Simulation summary

r2SCAN with HSE06 band edges predicts that chlorine substituting for oxygen in monoclinic rubidium tantalate (4i site at (0.33, 0, 0.91), under the growth conditions most favorable for the defect) has a charge-state +1 formation energy (EF at the VB maximum) of -2.58 eV, a charge-state 0 formation energy (EF at the VB maximum) of 1.67 eV and a charge-state -1 formation energy (EF at the VB maximum) of 6.69 eV.